DFT results

amorphous In56Al39Si5 oxide / r²SCAN+rVV10 (remark: a learned potential made the glass) / mass density: 5.327 g/cm3 / Young's modulus of elasticity: 120.302 GPa / average cation coordination number: 5.071 / average bond length: 2.013 Å / formation energy relative to the pure elements: -2.401 eV per atom
SnAl₅Ca₄Sr (P-6m2) / r²SCAN / stiffness matrix element C11: 81.7 GPa / stiffness matrix element C12: 27.8 GPa / stiffness matrix element C13: 21.8 GPa / stiffness matrix element C33: 83.9 GPa / stiffness matrix element C44: 21.7 GPa
Pd₅CaSi₂ (Immm) / r²SCAN / resistivity at room temperature with current parallel to a: 32 μΩ-cm / 300 K resistivity in the b direction: 9.2 μΩ-cm / c-axis resistivity at room temperature: 32 μΩ-cm
Y2Ir5GaB2 (P4/mbm) / r²SCAN / EFG asymmetry parameter η at the B site: 0.72 / highest-frequency B NQR line: 0.151 MHz
ordered Mg₀.₂₅Cd₀.₅Zn₀.₂₅O (Imma) / r²SCAN / gravimetric heat capacity at constant volume (298 K): 0.449 kJ/(kg K)
RhIrMoW (Pmmm) / HSE / E_f: -0.29 eV per atom
Ti2Ni3Al (Cmmm) / r²SCAN / wavelength of the dip in R(λ): 650 nm / reflectivity at the bottom of the spectral dip: 39 %
BaGeSi₃O₉ (P-6c2) / r²SCAN / shear modulus μ: 70.4 GPa / Young's modulus of elasticity: 180 GPa / Poisson ratio: 0.28 / ρ: 4.03 g/cm3 / bulk modulus: 135 GPa / universal anisotropy factor A_U: 0.04